Task: estimate the LDA result for LiAgCu in Imm2, #44.
Answer: mean atomic volume 13.3 A^3/atom